compound	space group	theory	result
CaMn4O6	P2_1	r2SCAN+U	mean Bader basin volume (Ca) 11.2 Å³; mean Bader basin volume (Mn) 9.0 Å³; mean Bader basin volume (O) 12.6 Å³
Pd5In6	Immm	r2SCAN meta-GGA	mean Bader basin volume (Pd) 19.0 Å³; mean Bader basin volume (In) 18.2 Å³